Simulation summary

amorphous Si3N4 on Si / r²SCAN (remark: a learned potential made the glass; this method failed its lab check) / gate insulator density ρ_ins: 2.773 g/cm^3 / high-frequency dielectric constant of the insulator: 3.871
amorphous Mg0.8La0.2O1.1/4H-SiC insulator-semiconductor interface / r²SCAN (remark: a learned potential made the glass) / gate insulator density ρ_ins: 3.925 g/cm^3 / high-frequency dielectric constant of the insulator: 3.282
amorphous La0.9Y0.1O1.09N0.27/4H-SiC insulator-semiconductor interface / r²SCAN (remark: a learned potential made the glass) / gate insulator density ρ_ins: 5.736 g/cm^3 / high-frequency dielectric constant of the insulator: 4.668
amorphous Si0.5Ti0.5O1.22N0.52/InGaP2 insulator-semiconductor interface / r²SCAN (remark: a learned potential made the glass; this method failed its lab check) / gate insulator density ρ_ins: 2.801 g/cm^3 / high-frequency dielectric constant of the insulator: 3.777
amorphous Mg0.6B0.4O1.2/4H-SiC insulator-semiconductor interface / r²SCAN (remark: a learned potential made the glass) / gate insulator density ρ_ins: 2.448 g/cm^3 / high-frequency dielectric constant of the insulator: 2.427
amorphous Al0.6Y0.4O1.5 on Si / r²SCAN (remark: a learned potential made the glass; this method failed its lab check) / gate insulator density ρ_ins: 3.874 g/cm^3 / high-frequency dielectric constant of the insulator: 3.138
amorphous HfxSi1−xO2 (x = 0.6)/InP insulator-semiconductor interface / r²SCAN (remark: a learned potential made the glass; this method failed its lab check) / gate insulator density ρ_ins: 5.675 g/cm^3 / high-frequency dielectric constant of the insulator: 3.046
amorphous Ga0.7Hf0.3O1.2N0.3/GaN insulator-semiconductor interface / r²SCAN (remark: a learned potential made the glass) / gate insulator density ρ_ins: 6.574 g/cm^3 / high-frequency dielectric constant of the insulator: 4.065